- TaVB4 [P6/mmm]: DFT (PBE) magnetic moment 0.00 μB/formula unit
- Sc4ZrAg [P4/mmm]: DFT (r2SCAN) magnetic moment 0.00 μB/formula unit
- Na3TlGeO4 [P212121]: DFT-LDA magnetic moment 0.00 μB/formula unit
- Bi7WAs8S24 [P1]: r2SCAN+rVV10 magnetic moment 0.00 μB/formula unit
- Zr2HgBiN [P3m1]: DFT (r2SCAN) magnetic moment 0.00 μB/formula unit
- HfNb2O7 [Pnna]: r2SCAN+rVV10 magnetic moment 0.00 μB/formula unit
- Ac5Sb4F3 [C2]: r2SCAN+rVV10 magnetic moment 0.00 μB/formula unit
- Hf3Zr5N8 [R-3m]: DFT (r2SCAN) magnetic moment 0.00 μB/formula unit
- Ti36Al20N21 [P-3m1]: DFT (r2SCAN) magnetic moment 0.00 μB/formula unit
- NiZn2 [P-62m]: DFT (r2SCAN) magnetic moment 0.00 μB/formula unit
- CaFe4Sb12 skutterudite: DFT (r2SCAN) (remark: other calculations of this phase find no net moment) magnetic moment 1.99 μB/formula unit
- TiNiB [Cmcm]: DFT (r2SCAN) magnetic moment 0.00 μB/formula unit